Simulation summary

With hybrid DFT (HSE06), we obtain for amorphous Si90Sc10 oxynitride with 37% N (remark: a learned potential made the glass) a computed electronic band gap taking tail states into account of 4.226 eV.

With DFT (r2SCAN), we obtain for melt-quenched amorphous Si-Mg-Al-La-O (cation ratio Si:Mg:Al:La = 56:25:10:9) (remark: a learned potential made the glass) a computed electronic band gap taking tail states into account of 4.326 eV.